formula; symmetry; functional; result
Cd3PbF8; Pm-3m; DFT-PBE; "unit cell volume 176.7 Å³; number of atoms in the cell 12; volume per atom 14.73 Å³"
ordered Sn₀.₅Si₀.₅O₂; Pmn2₁, no. 31; DFT-PBEsol; "unit cell volume 119.3 Å³; number of atoms in the cell 12"